Calculated properties

crystal & symmetry & method & result \\
\hline
alpha-Sn & Fd-3m & PW91 & volume of the conventional unit cell 291.1 Å³; number of atoms in the cell 8 \\
Mo4NbN4 & I4/m & r2SCAN+SOC & volume of the conventional unit cell 195.0 Å³; number of formula units Z 2; volume per atom 10.84 Å³ \\
Li2InBS4 & Aem2 & PET-MAD-S 1.6 (machine-learned potential) & volume of the conventional unit cell (Z = 4) 608.9 Å³ \\
TiNbO$_4$ & I-4m2, #119 & r²SCAN & volume of the conventional unit cell (12 atoms) 148.4 Å³; volume per atom 12.37 Å³ \\
MgNbSb & P4/nmm & rSCAN & volume of the conventional unit cell 129.0 Å³; number of formula units Z 2; volume per atom 21.50 Å³ \\
MgGeN2 & P3m1 & PET-MAD-S 1.6 (machine-learned potential) & volume of the conventional unit cell (Z = 1) 47.83 Å³ \\
In$_3$Te$_4$ & Fd-3m, #227 & PBE+D3 & volume of the conventional unit cell (Z = 8) 1934 Å³; volume per atom 34.54 Å³ \\
SrMoFeP$_2$ & I-4m2, #119 & MS-PBEl & volume of the conventional unit cell (Z = 2) 188.7 Å³ \\